Computed values

| Compound | Space group | Method | Remark | Energy of mixing ΔE$_{mix}$ (reference states: ZrVGe and ZrCrGe, both in space group I4/mmm) [meV atom⁻¹] |
|---|---|---|---|---|
| Zr4VCr3Ge4 | C2/m | r2SCAN+rVV10 | doubtful: the cell and its end members may not have kept one structure | -42.69 |